[PBEsol] Pb4SnS2Se3 (space group R-3m) (remark: without LO-TO splitting): top zone-centre optical mode = 220 cm⁻¹
[r2SCAN] Lu3Y13O24 (space group P1) (remark: without LO-TO splitting): top zone-centre optical mode = 600 cm⁻¹
[PBEsol] Zr3Ta5N6 (space group C2/m) (remark: without LO-TO splitting): top zone-centre optical mode = 609 cm⁻¹
[HISS] VTiCN (space group R3m) (remark: without LO-TO splitting): top zone-centre optical mode = 761 cm⁻¹